Computed values

PBE+D3(BJ) predicts that TiMoSe4 (space group P-6m2) has a cell volume (Z = 1) of 121.8 Å³.
SevenNet-0 (machine-learned potential) gives Fe2 Np1 Si2 (space group I4/mmm, #139) a unit cell volume (Z = 2) of 142.3 Å³ and a volume per atom of 14.23 Å³.